DFT results

| Formula | Space group | Case | Method | Remark | Result |
|---|---|---|---|---|---|
| HgGaF5 | Immm | - | MACE-MPA-0 (machine-learned potential) | without LO-TO splitting | top zone-centre optical mode 519 cm^-1 |
| FeGe16Si6O44(PO4) | P1, no. 1 | (0 1 -1) slab | r²SCAN | may be polar | surface energy σ 1.33 J/m^2 |
| CaFeGe2O6 | P21/c, no. 14 | - | r²SCAN+U | - | O 2p electron count per atom (filled states) 5.1; band center ε_2p − E_VBM of occupied O states -4.42 eV |
| SrYF5 | C2/c | Hf on Y's site | r²SCAN with HSE06 band edges | - | number of unpaired electrons in the +1 charge state 0.00; number of unpaired electrons in the 0 charge state 1; number of unpaired electrons in the -1 charge state 0.00 |
| Pd3Sn2Sb | Cmcm | - | r²SCAN | - | Drude plasma frequency 5.41 eV; root-mean-square Fermi velocity 7.11 ×10⁵ m/s; figure of merit ρ_0λ 13.6 ×10⁻¹⁶ Ω m²; minimum unscreened plasma frequency 5.30 eV; Drude plasma energy (maximum over directions) 5.55 eV; electrical resistivity times electron mean free path (ρ·λ) for transport along the best axis 11.3 ×10⁻¹⁶ Ω m² |
| HfNb2Si2 | P4/mbm, no. 127 | (1 0 0) slab, film 13.6 angstroms in thickness | vdW-DF-C09 | doubtful: it includes the strain energy of another functional's geometry | surface energy σ 3.08 J/m^2 |
| C16H18CuN4O12 | P-1, no. 2 | - | r²SCAN+rVV10 | - | B/G 2.22; v_l 4.74 km s⁻¹; shear wave velocity 2.52 km s⁻¹; mean sound velocity v_m 2.81 km s⁻¹; θ_D 407 K; minimum lattice thermal conductivity 1.3 W/(m K) |
| Rh3IrGe4 | Pm, no. 6 | - | r²SCAN | - | optical reflectivity R at 450 nm 48 %; optical reflectivity R at 550 nm 49 %; optical reflectivity R at 633 nm 47 %; optical reflectivity R at 650 nm 47 % |
| Sb2Se2S | R3m, no. 160 | - | r²SCAN+rVV10 and r²SCAN | - | maximum longitudinal piezoelectric modulus e 1.71 C/m2; maximum longitudinal piezoelectric strain coefficient 42.1 pC/N; maximum shear piezoelectric coefficient d 81.6 pC/N; unsigned hydrostatic piezo coefficient d_h 7.8 pC/N; maximum longitudinal piezoelectric voltage coefficient 64.7 mV m/N; (k_t²)_max 1.9 % |
| RhPd2 | Immm, no. 71 | - | r²SCAN | - | Fermi-level DOS projected onto Rh 4d orbitals (per eV per Rh atom) 0.95; Fermi-level DOS projected onto Pd 4d orbitals (per eV per Pd atom) 0.47 |
| TiCrC | P-62m, no. 189 | - | r²SCAN | - | average interband contribution to Im(ε) in the 800–2500 nm range 25 |
| La7Rh4Ir | Cm | - | r²SCAN | - | distance between the nearest lanthanum and rhodium atoms 2.86 Å; distance between the nearest lanthanum and iridium atoms 2.87 Å |